formula, symmetry, case, theory, remark, result
rhombohedral ordered In0.25Al0.75P0.25Sb0.75, No. 160, -, r²SCAN, -, hole effective mass mh* harmonically averaged over directions 0.195 m0
rhombohedral ordered Mg0.4Zn0.6Se0.4Te0.6, No. 160, -, r²SCAN+D4, -, hole effective mass mh* harmonically averaged over directions 0.312 m0
ilmenite-type ZnTiO3, R-3, -1% uniaxial strain along [0001], revTPSS, doubtful, hole effective mass mh* harmonically averaged over directions 1.416 m0
triclinic C9H8ClNO3, No. 2, -, rVV10, doubtful, hole effective mass mh* harmonically averaged over directions 4.579 m0
Ga4Se3S, P63mc, -2.4% uniaxial strain along [1-100], EV93, -, hole effective mass mh* harmonically averaged over directions 0.430 m0
monoclinic CsAuO2, No. 12, -, r²SCAN, -, hole effective mass mh* harmonically averaged over directions 1.407 m0; median optical transition energy E_med 6.313 eV
tetragonal Rb2TeO4, No. 139, -, PBEsol, -, hole effective mass mh* harmonically averaged over directions 2.259 m0; Voigt–Reuss–Hill shear modulus 35.80 GPa; Hill Young's modulus EH 89.69 GPa; c11 184.5 GPa; c12 27.49 GPa
InGaAl4As4P2, Cm, -, r²SCAN, -, hole effective mass mh* harmonically averaged over directions 0.261 m0; median optical transition energy E_med 4.774 eV
monoclinic MgCd2C3N6, No. 12, -, r²SCAN, -, hole effective mass mh* harmonically averaged over directions 0.898 m0; Voigt–Reuss–Hill shear modulus 27.26 GPa; Hill Young's modulus EH 75.05 GPa; frequency of the highest optical mode at Γ in the computed cell 2104 1/cm; ΔH_mix relative to MgCN2 (R-3m) and CdCN2 (R-3m) 4.051 meV/atom; Poisson's ratio (Voigt–Reuss–Hill average) 0.377
PtN2, Pa-3, -0.8% biaxial strain in the (001) plane, HSE06, doubtful, hole effective mass mh* harmonically averaged over directions 0.286 m0
hexagonal FrYO2, No. 194, -, r²SCAN, -, hole effective mass mh* harmonically averaged over directions 0.924 m0
Zn4SSe2Te, Pmm2, at 2 GPa, r²SCAN, doubtful, hole effective mass mh* harmonically averaged over directions 0.443 m0
Cs2PbF2Br4, I4/mmm, on the lattice of Cs2PbF2Cl4, HSE06, doubtful, hole effective mass mh* harmonically averaged over directions 0.889 m0
monoclinic ordered SiS0.5Se1.5, No. 12, "C2/m configuration, 50% heteroatomic pairs", r²SCAN+D3(BJ), -, hole effective mass mh* harmonically averaged over directions 1.448 m0; energy relative to the ordered Cm structure 0.294 meV/atom
orthorhombic Au2GeSe3, No. 36, ε_biax = +1.5% in the (100) plane, r²SCAN+D3(BJ), -, hole effective mass mh* harmonically averaged over directions 0.782 m0; elastic strain energy 1.573 meV/atom; mean in-plane stress (negative in compression) 0.688 GPa
trigonal Sr3Al3Ge2TaO14, No. 150, -, r²SCAN, doubtful, hole effective mass mh* harmonically averaged over directions 3.060 m0
triclinic ordered ZnSiAs0.5PSb0.5, No. 1, -, PBEsol, -, hole effective mass mh* harmonically averaged over directions 0.184 m0
trigonal BaLaO6I, No. 149, -, TASK, -, hole effective mass mh* harmonically averaged over directions 1.481 m0
monoclinic La2InSbTe6, No. 8, -, rVV10, doubtful, hole effective mass mh* harmonically averaged over directions 0.473 m0
monoclinic KTiO3, No. 12, -, vdW-DF-cx, doubtful, hole effective mass mh* harmonically averaged over directions 3.468 m0
SrH2PbO2BrCl, Cm, -, PBEsol+D3(BJ), doubtful, hole effective mass mh* harmonically averaged over directions 2.190 m0
cubic ordered Cs3Ta0.5Nb0.5S4, No. 215, -, PBEsol, -, hole effective mass mh* harmonically averaged over directions 2.036 m0; median optical transition energy E_med 6.040 eV
trigonal CaSn2Te3, No. 164, "biaxially strained by +2% in the (0001) plane, cell otherwise fixed", GLLB-SC, -, hole effective mass mh* harmonically averaged over directions 0.197 m0
triclinic C4H5N3O2, No. 1, +1% [010] uniaxial strain, LDA, -, hole effective mass mh* harmonically averaged over directions 1.713 m0